{"formula": "PdRuO4", "sg": "P2_1/c", "xc": "r2SCAN", "C44 [GPa]": 142, "C55 [GPa]": 108, "C66 [GPa]": 177, "C15 [GPa]": 53.0, "C25 [GPa]": -8.7, "C35 [GPa]": 62.8}
{"formula": "Ba3Sr2CaO6", "sg": "C2/m", "xc": "r2SCAN", "C46 [GPa]": 3.7}
{"formula": "TaTe4I", "sg": "P-1", "xc": "r²SCAN+rVV10", "C45 [GPa]": -1.1, "C46 [GPa]": -1.0, "C56 [GPa]": 3.4}
{"formula": "Sr8PtSi2O14", "sg": "C2", "xc": "r2SCAN", "C44 [GPa]": 26.6, "C55 [GPa]": 43.7, "C66 [GPa]": 55.6, "C15 [GPa]": 16.3, "C25 [GPa]": 6.8, "C35 [GPa]": -13.9}
{"formula": "AgAlP2Se6", "sg": "C2", "xc": "r²SCAN+rVV10", "C11 [GPa]": 101, "C12 [GPa]": 39.1, "C13 [GPa]": 5.7, "C22 [GPa]": 102, "C23 [GPa]": 6.7, "C33 [GPa]": 33.8}
{"formula": "Ru3Rh", "sg": "P-6m2", "xc": "r2SCAN", "C11 [GPa]": 582, "C12 [GPa]": 196, "C13 [GPa]": 178, "C33 [GPa]": 636, "C44 [GPa]": 147}
{"formula": "Rb2MnCl6", "sg": "Fm-3m", "xc": "r²SCAN+U+rVV10", "C11 [GPa]": 29.4, "C12 [GPa]": 14.2, "C44 [GPa]": 13.7}
{"formula": "Y2MgGa2", "sg": "P4/mbm", "xc": "r2SCAN", "C11 [GPa]": 113, "C12 [GPa]": 30.1, "C13 [GPa]": 54.8, "C33 [GPa]": 98.4, "C44 [GPa]": 67.2, "C66 [GPa]": 54.0}